cubic Cu3CdO4 in Pm-3n, No. 223 was studied in r2SCAN+U (remark: with a line 93% as strong at 382 cm⁻¹), where its position of the strongest IR band equals 511 cm-1.